Calculated properties

potassium yttrium lutetium fluoride KYLuF$_7$ in Amm2 by r²SCAN → maximum zone-centre vibrational frequency of the computational cell 526.9 cm⁻¹
molybdenum silicide Mo$_5$Si in Cmmm by PET-OMat-S (machine-learned potential) → maximum zone-centre vibrational frequency of the computational cell 287.8 cm⁻¹